r2SCAN with HSE06 band edges gives a LaIr2/4H-SiC(0001) stack (remark: this method failed its lab check) a Schottky barrier height for electrons of 1.71 eV and a Schottky barrier height for holes of 1.43 eV. r2SCAN with HSE06 band edges predicts that a Hf3Ge2/3C-SiC(100) stack (remark: this method failed its lab check) has a Schottky barrier height for electrons of 0.47 eV and a Schottky barrier height for holes of 1.75 eV. r2SCAN with HSE06 band edges predicts that a Ta2Ni/GaAs(100) stack (remark: this method failed its lab check) has a Schottky barrier height for electrons of 0.65 eV and a Schottky barrier height for holes of 0.57 eV. r2SCAN+rVV10 with HSE06 band edges predicts that Fd-3m LuRh2(110) on Pnnm FeP2(010) (remark: this method failed a lab check: a barrier's change between two metals on one substrate) has a Schottky barrier height for electrons of 0.37 eV and a Schottky barrier height for holes of 1.24 eV.